GFN1-xTB (tight binding) gives anti-CdI2-type Ti2O in P-3m1 a unit-cell volume of 37.61 Å³ and a number of formula units Z of 1.
HISS gives BaB2PbO6 in R-3 a unit-cell volume (hexagonal axes, 30 atoms) of 401.9 Å³ and a volume per atom of 13.40 Å³.